{"formula": "orthorhombic Cs2Te3", "sg": "No. 36", "xc": "r2SCAN", "volume of the unit cell [Å³]": 940.8, "number of atoms in the cell": 20}
{"formula": "rhombohedral RuLaBa2O6", "sg": "No. 148", "xc": "MACE-MPA-0 (machine-learned potential)", "conventional cell volume (hexagonal axes, 30 atoms) [Å³]": 483.6}
{"formula": "tetragonal SbGaO2S", "sg": "No. 99", "xc": "PBEsol", "unit-cell volume (Z = 1) [Å³]": 76.60}
{"formula": "tetragonal Co2RbP2", "sg": "No. 139", "xc": "r2SCAN", "unit cell volume [Å³]": 185.1, "number of formula units Z": 2, "volume per atom [Å³]": 18.51}